Calculated properties

Calculations on Ge3 O8 Zr1 [P$\bar{4}$2m, no. 111] with M06-SX yield a calculated lowest direct bandgap of 4.054 eV.
Calculations on Ba4Al2Ge2AsP [Pm] with LAK yield a calculated lowest direct bandgap of 0.677 eV.
With r²SCAN, we obtain for Ag1 F3 Na2 [P$\bar{3}$m1, no. 164] a calculated lowest direct bandgap of 2.489 eV.
Calculations on La2TaNbO8 [P2] (+0.75% shear strain between [100] and [010]) with evGW0@PBEsol yield a calculated lowest direct bandgap of 6.052 eV.